fcc Rh(111) deposited on trigonal La2O3(0001)
functional: r2SCAN+rVV10
shortest interfacial contact distance: 2.11 Å
interfacial dipole energy: 1.39 eV

Fm-3m ZrB12(110) on Fd-3m Lu2Ti2O7(110)
functional: r2SCAN+rVV10
shortest interfacial contact distance: 1.38 Å
interfacial dipole energy: 1.10 eV

Fm-3m Co2FeAl(100) on Cmc21 SrBi2Ta2O9(100)
functional: r2SCAN+rVV10
shortest interfacial contact distance: 1.78 Å
interfacial dipole energy: -1.99 eV

Pm-3n W(110) on P-31m SrSb2O6(10-11)
functional: r2SCAN+rVV10
shortest interfacial contact distance: 1.77 Å
interfacial dipole energy: -0.94 eV